First-principles data

We ran r2SCAN on monoclinic N3 W1 Y1 (P21/m) (at 600 K) and found that its median heat-carrier speed in the least thermally conductive direction is 2.1 km s⁻¹ and its median τph (heat carriers, lowest-κ direction) is 5.5 ps.

When rhombohedral P2 S6 Sc1 (R3) (at 300 K) is calculated with r2SCAN+rVV10, the κ-weighted median phonon group velocity for transport along the most conductive direction is 1.9 km s⁻¹ and the median τph (heat carriers, highest-κ direction) is 12 ps.

We ran r2SCAN on orthorhombic Co3 Cs2 S4 (Ibam) (at 300 K) and found that its κ-weighted median phonon group velocity for transport along the most conductive direction is 1.4 km s⁻¹ and its median τph (heat carriers, highest-κ direction) is 7.0 ps.

We ran r2SCAN+rVV10 on monoclinic Ge1 O4 Pd1 (C2/m) (at 300 K) and found that its median heat-carrier speed in the least thermally conductive direction is 1.6 km s⁻¹ and its median τph (heat carriers, lowest-κ direction) is 55 ps.

When orthorhombic Se3 Sr1 Zr1 (Pnma) (at 300 K) is calculated with r2SCAN+rVV10, the median heat-carrier speed in the least thermally conductive direction is 1.5 km s⁻¹ and the median τph (heat carriers, lowest-κ direction) is 7.1 ps.

We ran r2SCAN+rVV10 on monoclinic As1 P5 (Cm) (at 600 K) and found that its κ-weighted median phonon group velocity for transport along the most conductive direction is 2.7 km s⁻¹ and its median τph (heat carriers, highest-κ direction) is 9.4 ps.

We ran r2SCAN+rVV10 on orthorhombic In1 S3 Sc1 (Cmc21) (at 600 K) and found that its κ-weighted median phonon group velocity for transport along the most conductive direction is 1.9 km s⁻¹ and its median τph (heat carriers, highest-κ direction) is 6.6 ps.

We ran r2SCAN on orthorhombic Mg1 O3 Sn2 (Pnma) (at 600 K) and found that its κ-weighted median phonon group velocity for transport along the most conductive direction is 1.8 km s⁻¹ and its median τph (heat carriers, highest-κ direction) is 3.1 ps.

We ran r2SCAN+rVV10 on tetragonal Al1 Ca1 Ga1 Se4 (P4/nbm) (at 300 K) and found that its κ-weighted median phonon group velocity for transport along the most conductive direction is 1.8 km s⁻¹ and its median τph (heat carriers, highest-κ direction) is 9.5 ps.

We ran r2SCAN on Sr2GaGeN (P21/m) (at 300 K) and found that its κ-weighted median phonon group velocity for transport along the most conductive direction is 1.7 km s⁻¹ and its median τph (heat carriers, highest-κ direction) is 11 ps.

When monoclinic Bi2 O2 Se3 Sr2 (C2/m) (at 300 K) is calculated with r2SCAN, the median heat-carrier speed in the least thermally conductive direction is 1.1 km s⁻¹ and the median τph (heat carriers, lowest-κ direction) is 10 ps.

When Tl2MnSnTe4 (I-42m) (at 300 K) is calculated with r2SCAN+rVV10, the median heat-carrier speed in the least thermally conductive direction is 0.84 km s⁻¹ and the median τph (heat carriers, lowest-κ direction) is 14 ps.

When trigonal As2 Mn1 O6 (P-31m) (at 600 K) is calculated with r2SCAN+U, the κ-weighted median phonon group velocity for transport along the most conductive direction is 2.9 km s⁻¹ and the median τph (heat carriers, highest-κ direction) is 3.7 ps.

When orthorhombic F1 Mn1 O1 (Imma) (at 300 K) is calculated with r2SCAN+U, the median heat-carrier speed in the least thermally conductive direction is 2.0 km s⁻¹ and the median τph (heat carriers, lowest-κ direction) is 7.4 ps.

We ran r2SCAN+U on trigonal Ag1 F6 Fe1 Ni1 (P-31c) (at 300 K) and found that its median heat-carrier speed in the least thermally conductive direction is 1.2 km s⁻¹ and its median τph (heat carriers, lowest-κ direction) is 4.4 ps.

When monoclinic Ga1 Ir1 S3 (P21/m) (at 600 K) is calculated with r2SCAN+rVV10, the median heat-carrier speed in the least thermally conductive direction is 1.1 km s⁻¹ and the median τph (heat carriers, lowest-κ direction) is 48 ps.